r2SCAN run on potassium astatide (space group P6₃/mmc, no. 194) finished: unit cell volume = 240.7 Å³, number of formula units Z = 2
PBE run on SnFe₃Mg₈ (space group P6₃cm, no. 185) finished: volume of the unit cell (24 atoms) = 468.0 Å³, volume per atom = 19.50 Å³
MACE-MPA-0 (machine-learned potential) run on VTaCaO₆ (space group Cm, no. 8) finished: volume of the unit cell (Z = 2) = 242.7 Å³
HSEsol run on Ba₂AsCl (space group R3̄m, no. 166) finished: conventional cell volume (hexagonal axes, Z = 3) = 426.2 Å³, volume per atom = 35.52 Å³